## SnTa8 [I4/mmm, No. 139], (100)-oriented surface, 9.8 Å thick layer
GGA-PBEsol results
surface energy: 3.17 J/m2

## Ba3SrNb2O9 [P63/m], (10-11) surface
r²SCAN results
remark: perhaps lowered by a distortion
surface energy: 0.99 J/m2